First-principles data

[r2SCAN meta-GGA] MoN₂Ta (C2/m): unit-cell volume (32 atoms) = 373.1 Å³, volume per atom = 11.66 Å³